Computed values

Th5Al6 [Cmmm, #65] by r2SCAN meta-GGA -> conventional cell volume (22 atoms) 575.3 Å³, volume per atom 26.15 Å³
Ir2AuSi2 [I4/mmm, #139] by PET-OMAD-S (machine-learned potential) -> conventional cell volume (10 atoms) 150.2 Å³, volume per atom 15.02 Å³
TiN by SCAN -> conventional cell volume 75.93 Å³, number of atoms in the cell 8, volume per atom 9.492 Å³
Pt3Mg [Cmmm, #65] by rev-vdW-DF2 -> conventional cell volume 122.9 Å³, number of formula units Z 2, volume per atom 15.37 Å³
PbSi3C2Ge2 [Cmm2, #35] by PET-MAD-S 1.6 (machine-learned potential) -> conventional cell volume (16 atoms) 272.2 Å³
MnRuZn4 [P4/mmm, #123] by r2SCAN meta-GGA (remark: doubtful: it relaxed to a cell whose proportions differ from the given one's by over 8%) -> conventional cell volume 83.78 Å³, number of formula units Z 1, volume per atom 13.96 Å³
V5CuCo4 [P4/mmm] by r2SCAN meta-GGA -> conventional cell volume (10 atoms) 116.1 Å³, volume per atom 11.61 Å³
YScN2 [C2/m, #12] by SevenNet-0 (machine-learned potential) -> conventional cell volume (Z = 6) 317.6 Å³
Li2ScBS4 [I-4, #82] by MACE-MPA-0+D3(BJ) (machine-learned potential) -> conventional cell volume (Z = 2) 292.3 Å³
Ca2Pt3Au3Al4 [Cmmm, #65] by HSE06 hybrid DFT -> conventional cell volume (24 atoms) 444.6 Å³
BaAg3Ga [I4mm, #107] by AM05 -> conventional cell volume (10 atoms) 233.1 Å³, volume per atom 23.31 Å³
SrHOBr [P63mc, #186] by HSE06 hybrid DFT -> conventional cell volume 162.9 Å³, number of formula units Z 2